PbCuAsO4 (P-1, No. 2) was studied in AMSET without the carriers' screening of phonons (r2SCAN's bands fitted to HSE06's, with spin-orbit coupling), where its fraction of electron scattering due to polar phonons in the pure crystal at 600 K equals 98 %, its ratio of the maximum n-type power factor along the best axis to the worst-axis power factor at the same carrier concentration (AMSET, 600 K) equals 2.1, its AMSET-calculated best-axis power factor (PF) at 600 K, maximized over electron concentration equals 2.9 μW/(cm K²), its AMSET n-type conductivity at 600 K for n = 10¹⁹ cm⁻³ equals 6 S/cm and its AMSET carrier mobility at an n-type doping level of 10¹⁹ cm⁻³ and T = 600 K equals 3 cm²/Vs.